* rhombohedral YIn2S4 [#166]: r2SCAN+rVV10 cell volume (hexagonal axes, 21 atoms) 548.3 Å³
* GaAl3P2As2 [Pm]: PET-OMat-S (machine-learned potential) cell volume 177.3 Å³, number of atoms in the cell 8
* PtIn2 [I4/mcm]: optB88-vdW cell volume 258.6 Å³, number of formula units Z 4, volume per atom 21.55 Å³
* cubic ScHf3BN3 [#221]: DFT (r2SCAN) cell volume 96.48 Å³, number of formula units Z 1